Calculated properties

PBEsol predicts that CsBrF6 in R-3m (remark: doubtful: two programs disagree under PBEsol) has a unit-cell volume (hexagonal axes) of 451.5 Å³, a number of atoms in the cell of 24 and a volume per atom of 18.81 Å³.
PBEsol predicts that Pd2TeSeS2 in P2_1 has a volume of the conventional unit cell of 247.2 Å³ and a number of atoms in the cell of 12.
PBEsol predicts that Mg4CoCu3 in P4/mmm has a unit cell volume (8 atoms) of 117.1 Å³ and a volume per atom of 14.63 Å³.
r2SCAN predicts that InTeS in Cmcm has a volume of the unit cell of 320.6 Å³ and a number of atoms in the cell of 12.